Simulation summary

Formula & Space group & Case & Method & Result \\
\hline
SrCaAg & Pnma & - & r²SCAN & mass density 3.84 g/cm³; energy relative to the most stable decomposition products 8 meV/atom; energy of cohesion 2.46 eV per atom; DOS(E$_{F}$) 0.73 per eV per atom \\
Na$_{3}$SrNiGe & P4/nmm & - & r²SCAN & atomic volume 30.5 Å^3/atom \\
BaPb$_{2}$I$_{6}$ & P$\bar{6}$m2 & - & HSE06+D3 & calculated direct band gap 3.03 eV; mass density 5.47 g/cm³; energy relative to the most stable decomposition products 92 meV/atom \\
arsenic(III) telluride & - & atomically thin sheet, under an in-plane biaxial strain of +2.4% & WC & calculated direct band gap 0.554 eV \\
Ba$_{2}$PdRhN$_{2}$ & Pmmm & - & r²SCAN & phonon-limited resistivity at 300 K along the most conductive direction (r2SCAN) 4.49 micro-ohm cm; ρ$_{max}$/ρ$_{min}$ over crystal directions in r2SCAN 29.61; Ziman resistivity ρ$_{e}$-ph at T = 77 K (r²SCAN) 1.01 micro-ohm cm; r2SCAN relative temperature coefficient of the electron-phonon resistivity, d(ln ρ)/dT, at 300 K 0.433 % per K; τ$_{Drude}$ (300 K, r2SCAN) 35.1 fs; plasma energy ħω_p (r2SCAN) 4.31 eV \\
ScHf$_{10}$N$_{12}$ & P3m1 & (0001) facet & r²SCAN & γ$_{surf}$ 0.27 J/m2 \\
GaBP$_{2}$ & P3m1 & (0001)-plane biaxial strain: +3.6% & SCAN & orientationally averaged effective hole mass (harmonic average) 0.304 m_0; strain energy per atom 31.10 meV/atom; mean in-plane normal stress in the tension-positive convention 8.204 GPa \\
magnesium carbodiimide & R$\bar{3}$m & - & r²SCAN+rVV10 & shear modulus G 26.3 GPa; tensile modulus 73.1 GPa \\